Calculated properties

Task: estimate the r2SCAN result for B1 C1 Ca2 Co2 (No. 74).
Answer: mean separation ⟨d⟩ between boron and its 4 closest neighbors 1.984 angstrom